Computed values

According to DFT-r2SCAN, Y2Co in C2/m has a volume of the conventional unit cell of 305.3 Å³ and a number of formula units Z of 4. At the TM level, CaF2-type FeSi2 shows a conventional cell volume (Z = 4) of 151.6 Å³ and a volume per atom of 12.63 Å³. According to r²SCAN+D3, C2H4O2Se in P21 has a conventional cell volume (18 atoms) of 221.9 Å³. According to DFT (LDA), L10 NiFe in #123 has a unit-cell volume of 20.67 Å³ and a number of atoms in the cell of 2. According to DFT-PBE, orthorhombic DyNi5Al in #62 has a cell volume (Z = 4) of 374.6 Å³. At the r²SCAN+rVV10 level, Rb2ThBr4Cl2 in C2/m shows a cell volume of 629.6 Å³ and a number of atoms in the cell of 18. According to DFT-r2SCAN, orthorhombic La3Ge5 in #63 has a unit-cell volume of 766.1 Å³ and a number of formula units Z of 4. According to DFT-r2SCAN, orthorhombic Pr4Mn8GeSi3C4 in #25 has a unit cell volume (20 atoms) of 317.8 Å³ and a volume per atom of 15.89 Å³. According to r²SCAN+U, monoclinic MnFeSbO6 in #14 has a unit cell volume (Z = 4) of 379.8 Å³. At the DFT-r2SCAN level, K2CdPbO4 in P2/m shows a unit cell volume of 123.2 Å³, a number of atoms in the cell of 8 and a volume per atom of 15.40 Å³. According to DFT-HSE06, monoclinic Sr2SmBiO6 in #14 has a conventional cell volume (20 atoms) of 303.8 Å³. At the DFT-r2SCAN level, tetragonal LaNiPO in #129 shows a unit cell volume (8 atoms) of 132.6 Å³. According to r²SCAN+SOC, hexagonal YZrCu2Ga2 in #187 has a cell volume V (6 atoms) of 107.4 Å³. At the PET-OMAD-S (machine-learned potential) level, layered perovskite Sr2MoO4 in #139 shows a unit cell volume of 192.5 Å³ and a number of atoms in the cell of 14. According to optB88-vdW, monoclinic PtPd2Ni3Si3 in #6 has a cell volume V (9 atoms) of 120.3 Å³ and a volume per atom of 13.37 Å³. According to r²SCANh, triclinic Ag16Zn8Si8Se31S in #1 has a unit cell volume of 1535 Å³, a number of formula units Z of 1 and a volume per atom of 23.99 Å³. At the PET-MAD-S 1.6+D3(BJ) (machine-learned potential) level, monoclinic Ca2Mg4SbBi3 in #8 shows a unit cell volume (Z = 2) of 583.2 Å³. At the DFT-r2SCAN level, tetragonal VSbO4 in #109 shows a unit cell volume (Z = 4) of 264.0 Å³. At the HSEsol level, trigonal In2Se in #164 shows a cell volume of 79.58 Å³ and a number of formula units Z of 1. According to DFT-r2SCAN, orthorhombic Ga6AsSb5 in #21 has a unit-cell volume of 666.5 Å³ and a number of formula units Z of 2. At the DFT-r2SCAN level, cubic NiPt3Si8 in #221 shows a conventional cell volume of 183.1 Å³, a number of formula units Z of 1 and a volume per atom of 15.26 Å³. According to DFT-r2SCAN, KReO4 in I41/amd has a cell volume (Z = 4) of 463.4 Å³. At the SevenNet-l3i5 (machine-learned potential) level, AlIn2GaP3Sb in Pm shows a cell volume V of 205.2 Å³ and a number of atoms in the cell of 8. At the SCAN level, tetragonal Ba3Hf2O7 in #139 shows a conventional cell volume of 377.3 Å³ and a number of formula units Z of 2.